ZnO (F-43m), F on O's site | DD-RSH-CAM (remark: further charges may be stable) | (+/0) thermodynamic transition level above the valence band edge 3.69 eV | (+/0) thermodynamic transition level below the conduction band edge 0.03 eV
defect chalcopyrite ZnGa2S4 (#82), S antisite on the Ga site, 2c lattice site at (0, 0.5, 0.25) in reduced coordinates | r²SCAN with HSE06 band edges (remark: further charges may be stable) | (3+/2+) thermodynamic transition level above the valence band edge 0.04 eV | (3+/2+) thermodynamic transition level below the conduction band edge 3.50 eV | (2+/+) thermodynamic transition level above the valence band edge 0.17 eV | (2+/+) thermodynamic transition level below the conduction band edge 3.37 eV | (0/−) thermodynamic transition level above the valence band edge 1.82 eV | (0/−) thermodynamic transition level below the conduction band edge 1.72 eV
RhSbP (P21/c), C on P's site | r²SCAN with HSE06 band edges | (0/−) thermodynamic transition level above the valence band edge 0.01 eV | (0/−) thermodynamic transition level below the conduction band edge 0.73 eV
tetragonal ThNBr (#129), substitutional Tm impurity at the Th site | hybrid DFT (HSE06) (remark: 4f levels left out) | (3+/−) thermodynamic transition level above the valence band edge 0.89 eV | (3+/−) thermodynamic transition level below the conduction band edge 2.74 eV
orthorhombic GaAl4Sb5 (#44), Sb vacancy, Wyckoff 2b, (x, y, z) = (0, 0.5, 0.75) | hybrid DFT (HSE06) (remark: further charges may be stable) | (3+/+) thermodynamic transition level above the valence band edge 0.03 eV | (3+/+) thermodynamic transition level below the conduction band edge 1.57 eV | (+/−) thermodynamic transition level above the valence band edge 0.77 eV | (+/−) thermodynamic transition level below the conduction band edge 0.83 eV | (−/3−) thermodynamic transition level above the valence band edge 1.02 eV | (−/3−) thermodynamic transition level below the conduction band edge 0.58 eV
tetragonal Nb9O21(PO4) (#82), substitutional Mo impurity at the Nb site, Wyckoff position 8g (0.11, 0.22, -0.01) | r²SCAN with HSE06 band edges (remark: further charges may be stable; By its imaginary polar vibration the perfect crystal would distort at 0 K, and these numbers are for the undistorted form) | (+/0) thermodynamic transition level above the valence band edge 2.91 eV
tetragonal BeGeP2 (#122), Ge antisite on the Be site | r²SCAN with HSE06 band edges (remark: further charges may be stable) | (2+/+) thermodynamic transition level above the valence band edge 1.43 eV | (2+/+) thermodynamic transition level below the conduction band edge 0.19 eV | (+/0) thermodynamic transition level above the valence band edge 1.57 eV | (+/0) thermodynamic transition level below the conduction band edge 0.05 eV
baddeleyite-type NbON (#14), N antisite on the O site | DD-RSH-CAM | (0/−) thermodynamic transition level above the valence band edge 0.91 eV | (0/−) thermodynamic transition level below the conduction band edge 1.91 eV
monoclinic YSbSe3 (#11), substitutional N impurity at the Se site, 2e Wyckoff site, (x, y, z) = (0.1, 0.25, 0.66) | r²SCAN+rVV10 with HSE06 band edges | (0/−) thermodynamic transition level above the valence band edge 0.04 eV | (0/−) thermodynamic transition level below the conduction band edge 1.30 eV
orthorhombic HgZnS2 (#31), substitutional La impurity at the Hg site | DD-RSH-CAM | (+/0) thermodynamic transition level above the valence band edge 1.88 eV | (+/0) thermodynamic transition level below the conduction band edge 0.01 eV
orthorhombic GeS (Pnma), S vacancy | r²SCAN+rVV10 with HSE06 band edges (remark: further charges may be stable) | (−/2−) thermodynamic transition level above the valence band edge 1.16 eV | (−/2−) thermodynamic transition level below the conduction band edge 0.53 eV
M-type LuTaO4, Ta self-interstitial | r²SCAN with HSE06 band edges | (5+/3+) thermodynamic transition level above the valence band edge 3.19 eV | (5+/3+) thermodynamic transition level below the conduction band edge 2.53 eV | (3+/2+) thermodynamic transition level above the valence band edge 3.52 eV | (3+/2+) thermodynamic transition level below the conduction band edge 2.19 eV | (2+/+) thermodynamic transition level above the valence band edge 3.60 eV | (2+/+) thermodynamic transition level below the conduction band edge 2.12 eV